Calculated properties

Formula & Symmetry & Functional & Remark & Result \\
\hline
YOBr & P4/nmm & PBE & - & cell volume V (Z = 2) 137.4 Å³ \\
AlInTe$_3$ & C2/m & rVV10 & - & cell volume V 684.9 Å³; number of atoms in the cell 20; volume per atom 34.24 Å³ \\
B$_5$N$_6$Sc & R32 & PBE+D3(BJ) & - & cell volume V (hexagonal axes, Z = 3) 342.0 Å³; volume per atom 9.499 Å³ \\
Fe2PtAlC & P4/mmm & PBEsol & - & cell volume V (Z = 1) 57.88 Å³; volume per atom 11.58 Å³ \\
CaCo$_2$Se$_4$ & Fd$\bar{3}$m & WC & - & cell volume V (56 atoms) 1170 Å³; volume per atom 20.90 Å³ \\
Al$_3$C$_4$Ti$_2$ & P6$_3$/mmc & r2SCAN & - & cell volume V (Z = 2) 193.5 Å³ \\
Ba$_2$O$_6$TiZr & Fm$\bar{3}$m & MACE-MPA-0+D3(BJ) (machine-learned potential) & - & cell volume V 558.3 Å³; number of atoms in the cell 40 \\
AgInO(AsO4) & C2/c & r2SCAN+rVV10 & - & cell volume V (Z = 4) 441.9 Å³ \\
CTaW & P3m1 & r2SCAN & - & cell volume V (3 atoms) 39.27 Å³ \\
Ti8Ga2C3N3 & P-3m1 & r2SCAN & - & cell volume V 184.6 Å³; number of atoms in the cell 16 \\
Co$_2$F$_2$O$_3$Te & Pnma & r2SCAN+U & - & cell volume V 402.9 Å³; number of atoms in the cell 32 \\
Mo$_4$S$_7$Se & Cm & PBE+D3(BJ) & - & cell volume V (24 atoms) 421.8 Å³ \\
CSi$_2$ & P3m1 & GFN1-xTB (tight binding) & doubtful: it relaxed to a cell whose proportions differ from the given one's by over 8% & cell volume V 173.1 Å³; number of formula units Z 4; volume per atom 14.43 Å³ \\
PbSTe & P6$_3$mc & SCAN+rVV10 & - & cell volume V 161.5 Å³; number of formula units Z 2 \\
GeN$_2$OSi & P2$_1$ & PBEsol & - & cell volume V 129.0 Å³; number of formula units Z 2; volume per atom 12.90 Å³ \\
CuPt-ordered AsGa$_2$P & R3m & PET-OMat-S (machine-learned potential) & - & cell volume V (hexagonal axes) 267.6 Å³; number of formula units Z 3; volume per atom 22.30 Å³ \\
Au$_2$NaS$_4$Ta & I$\bar{4}$2m & r2SCAN+rVV10 & - & cell volume V 344.5 Å³; number of formula units Z 2 \\
Bi$_2$S$_2$Sb$_2$Se$_3$Te & Cm & LDA & - & cell volume V 533.4 Å³; number of atoms in the cell 20; volume per atom 26.67 Å³ \\
Al$_3$CaNi & P2$_1$/m & r2SCAN & - & cell volume V (Z = 2) 179.3 Å³; volume per atom 17.93 Å³ \\
Al$_4$NbRu$_5$ & P4/mmm & PBEsol & - & cell volume V 137.1 Å³; number of atoms in the cell 10 \\
AgLaPt & Pnma & r2SCAN & - & cell volume V 272.3 Å³; number of formula units Z 4 \\
Hf$_4$MoPd & P4/mmm & PBEsol & - & cell volume V (6 atoms) 112.3 Å³ \\
RhSnS & P21/c & r2SCAN & - & cell volume V (Z = 4) 225.1 Å³ \\
Pb$_4$SSe$_2$Te & F222 & PBEsol & - & cell volume V 926.0 Å³; number of atoms in the cell 32 \\